CdSc2O (R3m) was studied in mBEEF (remark: doubtful: it includes the strain energy of another functional's geometry), where its formation energy equals -1.6 eV/atom. Within r²SCAN+rVV10, Ba2GeS4 (Ama2) is found to have a formation energy of -1.7 eV/atom. C₄H₉O₃ReS (P2₁2₁2₁) was studied in r²SCAN+rVV10, where its formation energy equals -0.4 eV/atom. RbYSe₂ (R3̄m) was studied in SevenNet-0 (machine-learned potential), where its formation energy equals -1.8 eV/atom. Within r²SCAN, ScMn6Sn2Ge4 (P6/mmm) is found to have a formation energy of -0.2 eV/atom. Within PBEsol, Y2CoPt (P4/mmm) is found to have a formation energy of -0.6 eV/atom. Within r²SCAN, Y₂PtAuAl₄ (Amm2) is found to have a formation energy of -0.9 eV/atom. Zr₃CoNi₂Al₃ (P6̄2m) was studied in HSE06, where its formation energy equals -0.6 eV/atom.